Task: estimate the r2SCAN meta-GGA result for Ti3VN4 [Cmmm].
Answer: stiffness matrix element C$_{44}$ 183 GPa, stiffness matrix element C$_{55}$ 235 GPa and stiffness matrix element C$_{66}$ 176 GPa